At the r2SCAN+rVV10 level, KTe₃O₆F [R-3] shows a bulk modulus K of 42 GPa.